DFT results

| crystal | symmetry | system | method | remark | result |
|---|---|---|---|---|---|
| Ba2LaTaO6 | P21/c | substitutional Zr on the La site, at the chemical potential limit most favorable to the defect | r²SCAN with HSE06 band edges | further charges may be stable | E_form (EF at midgap) -1.08 eV |
| In0.4375Al0.5625P/AlAs0.6875P0.3125 heterojunction, pseudomorphic on GaAs(001) | - | - | HSE06 + SOC | - | valence band step from the second layer to the first layer -0.157 eV; calculated band gap Eg of the first layer 2.18 eV; calculated band gap Eg of the second layer 1.93 eV |
| Hf2Zr4Ti | C2/m | - | DFT (r2SCAN) | - | shear modulus μ 34.7 GPa; E 92.4 GPa; negative ratio of transverse to axial strain 0.33; crystallographic density Dx 8.20 g/cc; incompressibility K 91.0 GPa; universal elastic anisotropy (AU) 1.7 |
| AgNiF3 | Cmcm | at T = 300 K | r²SCAN+U | - | median phonon group velocity (heat-carrying modes, κ_max direction) 1.8 km s⁻¹; median relaxation time of heat-carrying phonons along the highest-κ direction 1.8 ps |
| LaSc2Zn9 | R-3m | - | DFT (r2SCAN) | - | La 5d electron count per atom (filled states) 3.2; occupied La 5d band center relative to the Fermi level -2.32 eV; La 4f electron count per atom (filled states) 0.2; occupied La 4f band center relative to the Fermi level -1.44 eV; Sc 3d electron count per atom (filled states) 2.1; occupied Sc 3d band center relative to the Fermi level -1.42 eV |
| ZnMn2WN4 | P-42m | - | hybrid DFT (HSE06) | - | max. atomic moment 3.92 μ_B; magnetic polarization J 0.00 T; energy gain of the FM state over the most stable alternative spin configuration -204 meV per magnetic atom |
| Pt dopant on the interfacial W site of the WSi2(110)/Si(001) contact | - | sheet concentration of 1.12×10¹⁴ atoms/cm² | hybrid DFT (HSE06) | another sort of site lies lower; an idealized interface; the same calculation in r2SCAN failed its lab check | electron Schottky barrier height 0.82 eV; ΦBp 0.33 eV |
| CuO | I4/m | - | DFT (r2SCAN) | - | rms vibrational amplitude of copper in the c direction at 298 K 0.064 angstrom; rms displacement of Cu perpendicular to c at 298 K 0.088 angstrom; rms vibrational amplitude of oxygen in the c direction at 298 K 0.069 angstrom; rms displacement of O perpendicular to c at 298 K 0.093 angstrom |